Computed values

| Compound | Symmetry | Functional | Theoretical onset–gap separation (E_onset − E_gap) [eV] | Lowest photon energy with direct absorption coefficient α_dir ≥ 10 μm⁻¹ [eV] | α_direct at λ = 589 nm [per μm] | Theoretical maximum power conversion efficiency of a 0.5 μm thick solar cell from direct absorption [%] |
|---|---|---|---|---|---|---|
| orthorhombic AuFrPaTe3 | Cmcm, no. 63 | r2SCAN+rVV10 shifted to the HSE06 gap | 0.06 | 2.86 | 1.1 | 21.5 |